Computed values

At the r²SCAN level, Sc3Au9Zn2 (Immm) shows an unscreened intraband plasma energy of 4.20 eV, a minimum Drude plasma frequency over polarization directions of 3.70 eV, a lowest volume plasmon energy Ep of 11.04 eV, a Q_LSP (−ε′/ε″) at 633 nm of 0.62, an αs (opaque sample) of 34 % and a VLT (10 nm film) of 34 %.

According to r²SCAN, Ca3Zn2Si3 (Cmcm, orthorhombic) has an unscreened intraband plasma energy of 2.50 eV, a minimum Drude plasma frequency over polarization directions of 1.58 eV, a lowest volume plasmon energy Ep of 13.58 eV, an αs (opaque sample) of 54 %, a VLT (10 nm film) of 25 % and a spectral width of the hyperbolic regime of 0.13 eV.